GdTa3O9 (space group P2_1/m, no. 11) was studied in r2SCAN, where its shear modulus equals 92.8 GPa, its Young's modulus equals 230 GPa, its Poisson ratio equals 0.24, its density equals 8.58 g/cm³, its hydrostatic bulk modulus equals 147 GPa and its universal anisotropy index equals 0.74.